First-principles data

r2SCAN predicts that Li13Cd3 [No. 38] has a real part ε1 of the complex permittivity for 633 nm light of -11 and an absorptive part ε2 of the complex permittivity for 633 nm light of 4.1.
r2SCAN gives Ti3PdO [No. 63] a real part ε1 of the complex permittivity for 633 nm light of -5.0 and an absorptive part ε2 of the complex permittivity for 633 nm light of 25.
r2SCAN predicts that La2HgGe2 [No. 127] has a real part ε1 of the complex permittivity for 633 nm light of 0.77 and an absorptive part ε2 of the complex permittivity for 633 nm light of 21.
r2SCAN predicts that BaPdSn3 [No. 107] has a real part ε1 of the complex permittivity for 633 nm light of 1.1 and an absorptive part ε2 of the complex permittivity for 633 nm light of 22.
r2SCAN gives Li6Ir2Ge [No. 166] a real part ε1 of the complex permittivity for 633 nm light of -1.1 and an absorptive part ε2 of the complex permittivity for 633 nm light of 19.
r2SCAN gives Pt5Ag3 [No. 12] a real part ε1 of the complex permittivity for 633 nm light of -14 and an absorptive part ε2 of the complex permittivity for 633 nm light of 18.
r²SCAN+rVV10 predicts that BaHfZnAs3 [No. 11] has a real part ε1 of the complex permittivity for 633 nm light of 5.3 and an absorptive part ε2 of the complex permittivity for 633 nm light of 9.5.
r2SCAN gives HoMn2Si2 [No. 139] a real part ε1 of the complex permittivity for 633 nm light of 3.0 and an absorptive part ε2 of the complex permittivity for 633 nm light of 17.
r2SCAN predicts that MgIn2Sn2 [P4/mbm] has a real part ε1 of the complex permittivity for 633 nm light of -28 and an absorptive part ε2 of the complex permittivity for 633 nm light of 29.
r²SCAN+rVV10 gives ScSe5 [No. 63] a real part ε1 of the complex permittivity for 633 nm light of -4.2 and an absorptive part ε2 of the complex permittivity for 633 nm light of 14.
r2SCAN gives Sc2Pt2In [No. 127] a real part ε1 of the complex permittivity for 633 nm light of -7.9 and an absorptive part ε2 of the complex permittivity for 633 nm light of 15.
r²SCAN+rVV10 gives NiPSe4 [No. 12] a real part ε1 of the complex permittivity for 633 nm light of 7.0 and an absorptive part ε2 of the complex permittivity for 633 nm light of 12.